Calculated properties

| Formula | Symmetry | experimental value | Functional | Remark | Result |
|---|---|---|---|---|---|
| Tl3Ce2VSe6 | C2/m, monoclinic | - | r²SCAN+rVV10 | - | states at the Fermi level 1.05 per eV per atom |
| Ag2AuSn4 | C2/m, monoclinic | - | r2SCAN meta-GGA | - | plasma frequency 6.24 eV; rms Fermi velocity 10.0 ×10⁵ m/s; resistivity times mean free path 13.2 ×10⁻¹⁶ Ω m²; lowest plasma frequency 5.82 eV; highest plasma frequency 6.65 eV; resistivity times mean free path along best axis 11.6 ×10⁻¹⁶ Ω m² |
| SrCaCu2Zn2 | P-3m1, trigonal | - | r2SCAN meta-GGA | - | shear modulus 17.1 GPa; Young's modulus 45.9 GPa; Poisson ratio 0.34; density 4.85 g/cm³; hydrostatic bulk modulus 45.3 GPa; universal anisotropy index 0.28 |
| Ta2Rh2InSb | I-42d | - | r²SCAN+SOC | The undoped crystal's own electrons and holes change the coefficient by 10 μV/K or more up to 10¹⁹ per cm³ at 900 K, and the second set's often at heavier doping and lower temperature too. Those values hang on the gap, and on giving electrons and holes the same relaxation time. HSE06 gives these bands a gap of 1.21 eV | undoped Seebeck coefficient (a, 600 K) -64 μV/K; undoped Seebeck coefficient (a, 900 K) -119 μV/K; undoped Seebeck coefficient (c, 600 K) -597 μV/K; undoped Seebeck coefficient (c, 900 K) -420 μV/K |
| Ho3Cu3Sb4 | I-43d, cubic | - | r²SCAN shifted to the HSE06 gap | - | direct absorption at 589 nm 57 per μm; efficiency of an ideal solar cell 0.5 μm thick by direct absorption 17.8 % |
| NiB2S4O16 | C2/c, monoclinic | - | r²SCAN+U | - | other spins edge below the valence band top 0.04 eV; other spins edge above the conduction band bottom 2.49 eV |
| Mg2GaCrN4 | Pmn2_1, orthorhombic | - | r2SCAN meta-GGA | - | net magnetic moment 0.12 μB per atom |
| Sc4CO3 | Pm-3m | - | r2SCAN meta-GGA | - | volume 11.4 Å³ per atom |
| K2Cr2SiSe6 | C2/m, monoclinic | - | HSE06 hybrid DFT | - | calculated least direct gap 2.20 eV |
| silver(I) telluride | P42_12, tetragonal | Ag2Te (P21/c): band gap = 0.01 eV | HSE06 hybrid DFT | - | calculated least direct gap 0.44 eV; calculated band gap with spin-orbit coupling 0.00 eV |
| IrRu2 | I4/mmm, tetragonal | - | r2SCAN meta-GGA | - | density 15.87 g/cm³; mean distance to the nearest neighbour 2.666 Å; lattice constant a 2.689 Å; lattice constant c 11.42 Å; mean distance from the Ru site to its 12 nearest neighbours 2.684 Å |
| CdMgPt2Al | I-4m2 | - | HSE06 hybrid DFT | - | lowest optical phonon at the zone centre (negative if imaginary) 71.32 cm⁻¹ |